crystal  space group  functional  result
Y4ZrPd15  P4/mmm  r2SCAN  imaginary dielectric function ε2 (interband only) at 3 eV 22; imaginary dielectric function ε2 (interband only) at 5 eV 10
ScVFe  Imma  r2SCAN  imaginary dielectric function ε2 (interband only) at 0.5 eV 52; imaginary dielectric function ε2 (interband only) at 0.75 eV 47; imaginary dielectric function ε2 (interband only) at 1 eV 47; imaginary dielectric function ε2 (interband only) at 1.25 eV 39; imaginary dielectric function ε2 (interband only) at 1.5 eV 37; imaginary dielectric function ε2 (interband only) at 2 eV 23
MnCuGa  P63/mmc  r2SCAN  imaginary dielectric function ε2 (interband only) at 0.5 eV 37; imaginary dielectric function ε2 (interband only) at 0.75 eV 35; imaginary dielectric function ε2 (interband only) at 1 eV 38; imaginary dielectric function ε2 (interband only) at 1.25 eV 31; imaginary dielectric function ε2 (interband only) at 1.5 eV 23; imaginary dielectric function ε2 (interband only) at 2 eV 21
Zr2VIr3  P63/mmc  r2SCAN  imaginary dielectric function ε2 (interband only) at 0.5 eV 71; imaginary dielectric function ε2 (interband only) at 0.75 eV 41; imaginary dielectric function ε2 (interband only) at 1 eV 34; imaginary dielectric function ε2 (interband only) at 1.25 eV 33; imaginary dielectric function ε2 (interband only) at 1.5 eV 38; imaginary dielectric function ε2 (interband only) at 2 eV 34
Ba2LaMg  P4mm  r2SCAN  imaginary dielectric function ε2 (interband only) at 0.5 eV 49; imaginary dielectric function ε2 (interband only) at 0.75 eV 45; imaginary dielectric function ε2 (interband only) at 1 eV 33; imaginary dielectric function ε2 (interband only) at 1.25 eV 23; imaginary dielectric function ε2 (interband only) at 1.5 eV 20; imaginary dielectric function ε2 (interband only) at 2 eV 12
CoPdAl2  P4/mmm  r2SCAN  imaginary dielectric function ε2 (interband only) at 0.5 eV 15; imaginary dielectric function ε2 (interband only) at 0.75 eV 11; imaginary dielectric function ε2 (interband only) at 1 eV 10; imaginary dielectric function ε2 (interband only) at 1.25 eV 8.7; imaginary dielectric function ε2 (interband only) at 1.5 eV 6.3; imaginary dielectric function ε2 (interband only) at 2 eV 7.1
SnAs2Te4  Cmcm  r²SCAN+rVV10  imaginary dielectric function ε2 (interband only) at 0.5 eV 37; imaginary dielectric function ε2 (interband only) at 0.75 eV 63; imaginary dielectric function ε2 (interband only) at 1 eV 57; imaginary dielectric function ε2 (interband only) at 1.25 eV 66; imaginary dielectric function ε2 (interband only) at 1.5 eV 55; imaginary dielectric function ε2 (interband only) at 2 eV 39
SnRuSe  P21/c  r2SCAN  imaginary dielectric function ε2 (interband only) at 0.5 eV 52; imaginary dielectric function ε2 (interband only) at 0.75 eV 24; imaginary dielectric function ε2 (interband only) at 1 eV 18; imaginary dielectric function ε2 (interband only) at 1.25 eV 13; imaginary dielectric function ε2 (interband only) at 1.5 eV 12; imaginary dielectric function ε2 (interband only) at 2 eV 13
CaAgGa2Al  I-4m2  r2SCAN  imaginary dielectric function ε2 (interband only) at 3 eV 15; imaginary dielectric function ε2 (interband only) at 5 eV 5.8
Sc2Si  P-62m  r2SCAN  imaginary dielectric function ε2 (interband only) at 3 eV 12; imaginary dielectric function ε2 (interband only) at 5 eV 7.2
Pt2AsTe  P-6m2  r2SCAN  imaginary dielectric function ε2 (interband only) at 0.5 eV 118; imaginary dielectric function ε2 (interband only) at 0.75 eV 53; imaginary dielectric function ε2 (interband only) at 1 eV 38; imaginary dielectric function ε2 (interband only) at 1.25 eV 31; imaginary dielectric function ε2 (interband only) at 1.5 eV 19; imaginary dielectric function ε2 (interband only) at 2 eV 17
Sb2Te3  Fdd2  r²SCAN+rVV10  imaginary dielectric function ε2 (interband only) at 0.5 eV 26; imaginary dielectric function ε2 (interband only) at 0.75 eV 44; imaginary dielectric function ε2 (interband only) at 1 eV 49; imaginary dielectric function ε2 (interband only) at 1.25 eV 36; imaginary dielectric function ε2 (interband only) at 1.5 eV 39; imaginary dielectric function ε2 (interband only) at 2 eV 35